TiVPt2 (P4/mmm) by r²SCAN → energy above the ground-state hull 49 meV atom⁻¹, cohesive energy of the solid 5.97 eV/atom, volumetric mass density 13.69 g cm⁻³, formation enthalpy with spin-orbit coupling -0.790 eV/atom, cohesive energy with SOC 5.68 eV/atom
Sn6SiO8 (F-43m, no. 216) by r²SCAN → energy above the ground-state hull 54 meV atom⁻¹, cohesive energy of the solid 4.80 eV/atom, volumetric mass density 5.19 g cm⁻³, formation enthalpy with spin-orbit coupling -1.662 eV/atom
C11H13N3O8 (P-1, no. 2) by r2SCAN+rVV10 → energy above the ground-state hull 190 meV atom⁻¹, cohesive energy of the solid 4.89 eV/atom, volumetric mass density 1.67 g cm⁻³
SrPbSnBr6 (P42nm, no. 102) by r2SCAN+rVV10 → energy above the ground-state hull 63 meV atom⁻¹, cohesive energy of the solid 3.31 eV/atom, volumetric mass density 4.41 g cm⁻³, formation enthalpy with spin-orbit coupling -1.336 eV/atom
Ge(NH3)2F4 (P21/c) by r2SCAN+rVV10 → energy above the ground-state hull 0.0 meV atom⁻¹, cohesive energy of the solid 3.81 eV/atom, volumetric mass density 2.60 g cm⁻³
Ra2MnUO6 (Fm-3m, no. 225) by r2SCAN+U → energy above the ground-state hull 0.0 meV atom⁻¹, volumetric mass density 8.83 g cm⁻³
Sr3Cr2O8 (C2, no. 5) by r2SCAN+U → energy above the ground-state hull 0.0 meV atom⁻¹, volumetric mass density 4.57 g cm⁻³
Ca3LaIr (C2/m) by r²SCAN → energy above the ground-state hull 14 meV atom⁻¹, cohesive energy of the solid 3.80 eV/atom, volumetric mass density 4.31 g cm⁻³, formation enthalpy with spin-orbit coupling -0.322 eV/atom
Tl3La2PmS6 (C2/m, no. 12) by r2SCAN+rVV10 (remark: 4f levels left out) → energy above the ground-state hull 7 meV atom⁻¹, volumetric mass density 6.01 g cm⁻³, formation enthalpy with spin-orbit coupling -1.688 eV/atom
ordered Cs0.5Li0.5BBr4 (R-3, no. 148) by r2SCAN+rVV10 → energy above the ground-state hull 15 meV atom⁻¹, cohesive energy of the solid 3.26 eV/atom, volumetric mass density 4.03 g cm⁻³
Rb4Y3PuO8 (R-3m, no. 166) by r2SCAN+U → energy above the ground-state hull 0.0 meV atom⁻¹, volumetric mass density 5.83 g cm⁻³
LiPbP3O9 (P-1, no. 2) by r²SCAN → energy above the ground-state hull 1 meV atom⁻¹, cohesive energy of the solid 5.15 eV/atom, volumetric mass density 4.21 g cm⁻³, formation enthalpy with spin-orbit coupling -2.256 eV/atom
As2I4 (P-1, no. 2) by r2SCAN+rVV10 → energy above the ground-state hull 15 meV atom⁻¹, cohesive energy of the solid 2.15 eV/atom, volumetric mass density 4.79 g cm⁻³, formation enthalpy with spin-orbit coupling -0.155 eV/atom
Rb3Pu2TiSe6 (C2/m) by r2SCAN+rVV10 → energy above the ground-state hull 37 meV atom⁻¹, cohesive energy of the solid 4.25 eV/atom, volumetric mass density 5.91 g cm⁻³, formation enthalpy with spin-orbit coupling -1.647 eV/atom
Cs2PuO4 (I4/mmm) by r²SCAN → energy above the ground-state hull 0.0 meV atom⁻¹, cohesive energy of the solid 4.74 eV/atom, volumetric mass density 6.68 g cm⁻³, formation enthalpy with spin-orbit coupling -2.510 eV/atom
Hf(Se2O5)(SeO4) (Cc, no. 9) by r²SCAN → energy above the ground-state hull 28 meV atom⁻¹, cohesive energy of the solid 4.43 eV/atom, volumetric mass density 4.49 g cm⁻³, formation enthalpy with spin-orbit coupling -1.387 eV/atom